Calculated properties

Q: What does r²SCAN-L give for orthorhombic InGa<sub>2</sub>AlSb<sub>2</sub>As<sub>2</sub> (Amm2, no. 38)?
A: The energy relative to the composition-weighted average of InGa<sub>2</sub>AlSb<sub>4</sub> and InGa<sub>2</sub>AlAs<sub>4</sub> in their Amm2 forms is 31.61 meV atom⁻¹.